Calculated properties

r2SCAN meta-GGA predicts that FeNi2Cu (I4/mmm) has a permittivity at 633 nm (ε1) of -8.7 and a permittivity at 633 nm (ε2) of 35. r2SCAN meta-GGA predicts that Zr3AgO (Pm-3m) has a permittivity at 633 nm (ε1) of 1.6 and a permittivity at 633 nm (ε2) of 19. r2SCAN meta-GGA predicts that Na2ZnGe (Cmcm) has a permittivity at 633 nm (ε1) of 21 and a permittivity at 633 nm (ε2) of 16. r2SCAN+rVV10 predicts that monoclinic Ag2 Bi5 Ca5 (C2/m) has a permittivity at 633 nm (ε1) of 11 and a permittivity at 633 nm (ε2) of 20. r2SCAN meta-GGA gives monoclinic C6 Nb5 Ti1 (C2/m) a permittivity at 633 nm (ε1) of 0.66 and a permittivity at 633 nm (ε2) of 9.8. r2SCAN meta-GGA gives tetragonal Au8 Sc1 (I4/mmm) a permittivity at 633 nm (ε1) of -9.1 and a permittivity at 633 nm (ε2) of 9.5. r2SCAN meta-GGA predicts that monoclinic Ag1 La2 Pt1 Zn1 (P21/m) has a permittivity at 633 nm (ε1) of -5.9 and a permittivity at 633 nm (ε2) of 15. r2SCAN meta-GGA gives tetragonal Ag2 Ga1 Zn9 (P4/mmm) a permittivity at 633 nm (ε1) of -32 and a permittivity at 633 nm (ε2) of 11. r2SCAN meta-GGA predicts that SrAu2Al (Pnma) has a permittivity at 633 nm (ε1) of -7.9 and a permittivity at 633 nm (ε2) of 15. r2SCAN meta-GGA gives LuZrSb (I4/mmm) a permittivity at 633 nm (ε1) of 5.0 and a permittivity at 633 nm (ε2) of 12. r2SCAN meta-GGA gives orthorhombic Ag2 Ba1 In3 (Cmcm) a permittivity at 633 nm (ε1) of -4.5 and a permittivity at 633 nm (ε2) of 26. r2SCAN meta-GGA gives cubic Laves phase HfZn2 a permittivity at 633 nm (ε1) of -5.9 and a permittivity at 633 nm (ε2) of 18. r2SCAN meta-GGA gives tetragonal Mg1 P2 Pt7 Sb2 (I4/mmm) a permittivity at 633 nm (ε1) of 1.7 and a permittivity at 633 nm (ε2) of 32. r2SCAN meta-GGA gives orthorhombic Hf1 Nb1 Si2 (Pmc21) a permittivity at 633 nm (ε1) of -0.19 and a permittivity at 633 nm (ε2) of 19. r2SCAN meta-GGA predicts that rhombohedral Ag1 Mg3 Zn8 (R3m) has a permittivity at 633 nm (ε1) of -23 and a permittivity at 633 nm (ε2) of 43. r2SCAN meta-GGA predicts that cubic Au1 Pt1 V6 (Pm-3) has a permittivity at 633 nm (ε1) of -6.1 and a permittivity at 633 nm (ε2) of 37.